Computed values

1. Fe3Co (space group Cmme): r2SCAN meta-GGA ΔE_hull 88 meV/atom, cohesive energy (E_coh) 4.72 eV per atom, DOS at E_F 0.60 per eV per atom, bare electronic specific heat coefficient γ 5.68 mJ/(mol K²), volumetric mass density 8.14 g/cm3
2. TbB12 (space group Fm-3m): r2SCAN, quasi-harmonic to first order, at constant pressure, with the electrons' part, if any constant-pressure heat capacity C_p at 300 K computed with the r2SCAN functional 170 J/(mol K)
3. TbRu4Au (space group F-43m): PBEsol+DMFT electronic specific heat coefficient 41.820 mJ/(mol K²)
4. FeGeIrO6 (space group P-31c): r2SCAN+U ΔE_hull 86 meV/atom, DOS at E_F 0.17 per eV per atom, bare electronic specific heat coefficient γ 3.60 mJ/(mol K²), volumetric mass density 7.53 g/cm3, ΔH_f (incl. SOC) -1.401 eV per atom
5. MoV2TaC4 (space group R3m): PBEsol+DMFT electronic specific heat coefficient 8.160 mJ/(mol K²)
6. 3C-SiC (space group F-43m): GGA-PBEsol mean linear thermal expansivity at 300 K 2.320 ppm/°C, overall Grueneisen parameter (T = 300 K) 0.705, Cp (300 K) 27.30 J/(mol K), entropy at 298.15 K 17.150 J/(mol K); vs experiment: linear thermal expansion coefficient 4.4 10⁻⁶/K (β, ceramic, sintered with B and C additives), heat capacity 27 J/(mol K) (3C, 298 K), standard entropy 16.6 J/(mol K) (cubic, 298 K); SiC (phase not stated): Grüneisen parameter 0.76 (300 K)
7. NiCu4S5 (space group I-4): PBEsol+DMFT electronic specific heat coefficient 20.19 mJ/(mol K²)
8. La2CuSi3 (space group Fmmm): r2SCAN meta-GGA ΔE_hull 0.0 meV/atom, cohesive energy (E_coh) 5.10 eV per atom, DOS at E_F 0.31 per eV per atom, bare electronic specific heat coefficient γ 4.38 mJ/(mol K²), volumetric mass density 5.49 g/cm3
9. Ag3Sb: r2SCAN meta-GGA relative volume change upon formation from the pure elements -6.73 %, ΔH_f 16.92 kJ/mol, reaction energy for formation from competing phases 16.8 kJ/mol
10. TaMo5 (space group P4/mmm): r2SCAN meta-GGA ΔE_hull 4 meV/atom, cohesive energy (E_coh) 6.11 eV per atom, DOS at E_F 0.50 per eV per atom, bare electronic specific heat coefficient γ 7.14 mJ/(mol K²), volumetric mass density 11.44 g/cm3, ΔH_f (incl. SOC) -0.093 eV per atom
11. Y2PdAg (space group P4/mmm): r2SCAN meta-GGA ΔE_hull 22 meV/atom, cohesive energy (E_coh) 4.40 eV per atom, DOS at E_F 0.71 per eV per atom, bare electronic specific heat coefficient γ 6.72 mJ/(mol K²), volumetric mass density 7.20 g/cm3
12. Co2AlGe (space group P4/mmm): PBEsol+DMFT electronic specific heat coefficient 23.600 mJ/(mol K²)
13. MgZr2Fe (space group P4/mmm): r2SCAN meta-GGA ΔE_hull 106 meV/atom, cohesive energy (E_coh) 4.42 eV per atom, DOS at E_F 0.64 per eV per atom, bare electronic specific heat coefficient γ 6.00 mJ/(mol K²), volumetric mass density 5.53 g/cm3
14. Rb2NaZnBi2 (space group Ibam): r2SCAN+rVV10 ΔE_hull 49 meV/atom, cohesive energy (E_coh) 1.98 eV per atom, DOS at E_F 0.56 per eV per atom, bare electronic specific heat coefficient γ 7.92 mJ/(mol K²), volumetric mass density 5.25 g/cm3, ΔH_f (incl. SOC) -0.423 eV per atom
15. Ti4TaRh5 (space group P4/mmm): r2SCAN meta-GGA ΔE_hull 36 meV/atom, cohesive energy (E_coh) 6.13 eV per atom, DOS at E_F 0.69 per eV per atom, bare electronic specific heat coefficient γ 16.4 mJ/(mol K²), volumetric mass density 9.88 g/cm3, ΔH_f (incl. SOC) -0.738 eV per atom
16. NiCu5Al6 (space group Cmmm): r2SCAN meta-GGA ΔE_hull 47 meV/atom, cohesive energy (E_coh) 4.09 eV per atom, DOS at E_F 0.19 per eV per atom, bare electronic specific heat coefficient γ 5.3 mJ/(mol K²), volumetric mass density 5.88 g/cm3